Compound & Space group & System & Functional & Remark & Result \\
\hline
HgO & F-43m & - & DFT (PBEsol) & - & optical reflectivity at a wavelength of 589 nm 23.71 %; k (193 nm) 0.457 \\
t-sodium thioantimonate & - & - & r2SCAN0 & without LO-TO splitting & highest optical phonon frequency at Γ 412 1/cm \\
delafossite copper scandium oxide & R-3m & H$_{i}$ defect & DD-RSH-CAM & - & ε(1+/0) − E$_v$ 1.94 eV; E$_c$ − ε(1+/0) 2.66 eV; ε(0/1-) − E$_v$ 2.88 eV; E$_c$ − ε(0/1-) 1.73 eV \\
SSc$_2$Se$_3$Y$_2$ & Pm & (001)-plane biaxial strain: -1% & r2SCAN meta-GGA & - & average DOS within approximately ±0.2 eV of the Fermi level 0.239 states/eV per atom; strain-induced change in total energy 2.034 meV per atom; ⟨σ$_∥$⟩ (tension positive) -1.474 GPa \\
BaCu$_4$F$_{12}$ & Im-3m & - & r2SCAN meta-GGA & - & optical dielectric constant (real part, 633 nm) 1.7; imaginary relative permittivity (2nk) at 633 nm 2.4 \\
Pt5Ag & P4/mmm & - & r2SCAN meta-GGA & - & lowest optical-branch frequency at the BZ center (negative for an imaginary mode) 43.26 1/cm \\
O$_6$Pb$_2$TiV & P4mm & - & r2SCAN+U & - & heat of formation -2.31 eV per atom \\
FGaS & Pnnm & As$_{S}$ defect, 1 in every 8 substituted & vdW-DF2 & doubtful: the cell isn't fully relaxed & computed widest gap in the density of states around E$_F$ 1.067 eV; computed gap between the highest occupied and lowest unoccupied levels 0.371 eV \\
AsAuLa$_2$ & Cmcm & - & r2SCAN+rVV10 & - & band center ε_4s − E$_F$ of occupied As states -10.25 eV; electron occupation of the 4p subshell per arsenic atom 3.7; band center ε_4p − E$_F$ of occupied As states -2.32 eV \\
BaCuF$_6$Fe & P-1 & - & r2SCAN+U & the magnetic order is undecided & magnetic moment 0.06 μ_B/atom \\
ScAg2Zn3 & P6/mmm & - & PET-MAD-S 1.6 (machine-learned potential) & - & lowest optical-branch frequency at the BZ center (negative for an imaginary mode) -32.52 1/cm \\
ordered Mg$_{0.75}$Zn$_{0.25}$O & P4/mmm & - & r2SCAN meta-GGA & - & Fröhlich polaron constant α of conduction electrons 1.64; electron polaron stabilization energy 136 meV; e⁻ polaron eff. mass 0.48 mₑ; mean polar LO phonon energy 81 meV \\
Na3Er3TeS8 & R-3m & - & r2SCAN meta-GGA & - & energy separation between the two highest valence bands 0.72 eV \\
ordered In$_{0.875}$Ga$_{0.125}$P & F-43m & O$_{P}$ defect, Wyckoff position 16e at (0.88, 0.88, 0.88) & r2SCAN+rVV10 with HSE06 band edges & - & ε(1+/0) − E$_v$ 1.13 eV; E$_c$ − ε(1+/0) 0.28 eV \\
wurtzite beryllium oxide & - & V$_{O}^{0}$ defect, neutral & r2SCAN meta-GGA & this method missed its lab check & E$_f$ relative to half a free O$_2$ molecule 8.01 eV \\
C$_4$LiO$_2$Ti$_5$ & P-3m1 & (0001) surface & r2SCAN meta-GGA & - & γ$_{surf}$ 0.97 J/m² \\
Ag$_2$HgS$_3$SiTe & Cm & - & r2SCAN+rVV10 & - & max. phonon frequency 532 1/cm; highest long-wavelength LO phonon frequency ω$_{LO}$ 532 1/cm; DOS-weighted average phonon frequency ω$_{av}$ 178 1/cm; Θ$_D$ from the first moment of the phonon DOS 342 K; widest phononic band gap 93 1/cm; energy of zero-point lattice vibrations 33.1 meV per atom \\
Hf$_7$O$_{16}$Si & P1 & - & PBE0 & - & computed bandgap energy 6.85 eV \\
HgIrO$_6$Sr$_2$ & R-3 & - & r2SCAN shifted to the HSE06 gap & - & computed absorption onset energy minus bandgap 0.28 eV; threshold energy for direct absorption of 10 per micrometer 2.08 eV; direct absorption coefficient at 589 nm 12 per μm; theoretical maximum power conversion efficiency of a 0.5 μm thick solar cell from direct absorption 21.2 % \\
Ce$_2$O$_2$Te (cerium oxytelluride) & I4/mmm & - & r2SCAN meta-GGA & - & effective mass of electrons in the (001) plane 0.87 mₑ; m$_e$* along c 3.9 mₑ \\
Cl$_2$Hg$_2$O$_2$Sr & P2$_1$/c & V$_{O}$ defect, Wyckoff position 4e at (0.15, 0.68, 0.73) & HSE06 hybrid DFT & further charges may be stable & ε(2+/0) − E$_v$ 1.46 eV; E$_c$ − ε(2+/0) 1.62 eV \\
IrMoO$_6$Ru & P3m1 & - & r2SCAN meta-GGA & - & lowest optical-branch frequency at the BZ center (negative for an imaginary mode) 151.0 1/cm \\
CTe$_2$V$_2$ & P-3m1 & - & r2SCAN+rVV10 & - & main component V$_{zz}$ of the EFG tensor at Te -25.5 ×10²¹ V/m²; tellurium electric field gradient (EFG) asymmetry parameter 0.00 \\
Al$_5$FeZr & P4/mmm & - & r2SCAN meta-GGA & - & Zr 4d projected DOS at the Fermi level (states/eV per Zr atom) 0.60; Fe 3d projected DOS at the Fermi level (states/eV per Fe atom) 1.14; Al 3p projected DOS at the Fermi level (states/eV per Al atom) 0.17 \\
AuPt$_2$Zn$_8$ & Immm & - & r2SCAN meta-GGA & - & average atomic basin volume of platinum from Bader analysis 21.1 Å^3; average atomic basin volume of gold from Bader analysis 21.1 Å^3; average atomic basin volume of zinc from Bader analysis 12.7 Å^3 \\
AsB$_2$P & P-4m2 & periodic 1/1 multilayer & mBJ & - & onset of the high-absorption region (α ≥ 10/μm) 4.087 eV; optical reflectivity at a wavelength of 589 nm 25.27 %; n at 589 nm 3.021; k (589 nm) 0.004; n at 193 nm 3.919; k (193 nm) 3.697 \\
BeCdSb$_4$Sn$_2$ & I-42m & - & Boltzmann equation in r2SCAN+rVV10 & - & wave-like tunneling fraction of the lattice thermal conductivity at 300 K from the Boltzmann transport equation with r2SCAN 0.52 %; r2SCAN BTE mode-averaged phonon linewidth normalized by frequency at 300 K 0.89 % \\
Si2N2O & Cmc21 & vacancy of N next to a vacancy of Si & r2SCAN meta-GGA & v_N–v_Si can rearrange into a lower defect; v_N can rearrange into a lower defect; v_Si can rearrange into a lower defect & pairing energy (positive = bound) for V$_{N}^{1+}$ + V$_{Si}^{0}$ -> (V$_{N}$–V$_{Si}$)$^{1+}$ 2.84 eV; pairing energy (positive = bound) for V$_{N}^{1+}$ + V$_{Si}^{1-}$ -> (V$_{N}$–V$_{Si}$)$^{0}$ 4.60 eV \\
CaMg$_{30}$NiO$_{32}$ & P4/mmm & - & r2SCAN+U & - & Ni local moment 1.68 μB \\
PdYZn & P-62m & - & r2SCAN meta-GGA & - & hyperbolic bandwidth 0.00 eV; interband ε$_2$ averaged over 800–2500 nm 45 \\
AgSbSe$_4$Sn$_2$ & P2/m & - & r2SCAN+rVV10 & - & modulus of rigidity (G) 23.7 GPa; modulus of elasticity 63.1 GPa; lateral contraction ratio ν 0.33; density 6.53 g/cc; bulk modulus 61.8 GPa; universal anisotropy index A^U 1.8 \\
AlSb (aluminum antimonide) & P6$_3$/mmc & - & PET-OMat-S (machine-learned potential) & doubtful: it relaxed to a cell whose proportions differ from the given one's by over 8% & lowest optical-branch frequency at the BZ center (negative for an imaginary mode) 86.60 1/cm \\